DFT results

Within r2SCAN meta-GGA, MoW<sub>2</sub>Ta<sub>8</sub> in C2/m is found to have a resistivity times mean free path along worst axis of 9.11 ×10⁻¹⁶ Ω m². Within r²SCAN+rVV10 with HSE06 band edges, a substitutional N impurity at the O site in strontium selenite in P2<sub>1</sub>/c (site 4e at 0.35 -0.06 0.77) (remark: further charges may be stable) is found to have a unpaired electrons (charge +3) of 0.00, a unpaired electrons (charge +2) of 1, a unpaired electrons (charge 0) of 1 and a unpaired electrons (charge -1) of 0.00. Within r²SCAN+rVV10, Pb<sub>3</sub>As<sub>2</sub>Te<sub>6</sub> in R-3m is found to have an energy above hull of 54 meV/atom, a cohesive energy of 2.99 eV/atom, a density of 7.47 g/cm³ and a formation energy with spin-orbit coupling of -0.171 eV/atom. MoZrB<sub>3</sub> in Cmcm was studied in r2SCAN meta-GGA, where its electrons per atom (filled shells, Zr 4d) equals 3.0, its band centre from the Fermi level (filled shells, Zr 4d) equals -4.02 eV, its electrons per atom (filled shells, Mo 4d) equals 5.1, its band centre from the Fermi level (filled shells, Mo 4d) equals -3.51 eV, its electrons per atom (filled shells, B 2p) equals 2.5 and its band centre from the Fermi level (filled shells, B 2p) equals -4.95 eV. MnScO3 in P63cm (at 300 K) was studied in r²SCAN+U, where its lattice thermal conductivity equals 9.0 W/(m K), its isotopically pure lattice thermal conductivity equals 9.0 W/(m K), its lattice thermal conductivity in 100 nm grains equals 5.9 W/(m K), its lattice thermal diffusivity equals 3.2 mm²/s, its isochoric heat capacity equals 2.84 MJ/(m³ K) and its heat capacity weighted anharmonic linewidth percent of frequency equals 2.0. Within HSE06 + spin-orbit coupling, CdInSbS in R3m is found to have a undoped conductivity over relaxation time (300 K) of 0.28 ×10¹⁸ per Ω m s, a undoped conductivity over relaxation time (600 K) of 1.1 ×10¹⁸ per Ω m s and a undoped conductivity over relaxation time (900 K) of 2.1 ×10¹⁸ per Ω m s. Within r2SCAN meta-GGA, Al<sub>5</sub>Cu<sub>3</sub>Ni<sub>4</sub>MnTi in R3m (remark: the magnetic order is undecided) is found to have a net moment of 0.26 μB/atom. Within HSE06 hybrid DFT, C16H16 in P21/c is found to have a computed band gap of 3.26 eV.